Calculated properties

With r2SCAN with spin–orbit coupling, we obtain for electrons in Ga2SnTe (I-42d) (remark: The undoped crystal's own electrons and holes change the coefficient by 10 μV/K or more up to 10¹⁸ per cm³ at 600 K and up to 10¹⁹ at 900 K, and the second set's often at heavier doping and lower temperature too. Those values hang on the gap, and on giving electrons and holes the same relaxation time. r2SCAN usually makes a gap too narrow. HSE06 gives these bands a gap of 0.56 eV) a highest power factor over relaxation time (with a coefficient of at least 100 microvolt per K, 300 K) of 8.0 ×10¹⁰ W/(m K² s). Calculations on LaRhAl (Pnma) with DFT-r2SCAN yield a mean Bader basin volume (La) of 21.7 Å³, a mean Bader basin volume (Rh) of 28.6 Å³ and a mean Bader basin volume (Al) of 12.7 Å³. With DFT-r2SCAN, we obtain for AgIr3Sc4 (#166) a calculated band gap of 0.00 eV. Calculations on Mg4Al3 (P6/mmm) with DFT-r2SCAN yield a mean Bader basin volume (Mg) of 11.4 Å³ and a mean Bader basin volume (Al) of 29.7 Å³.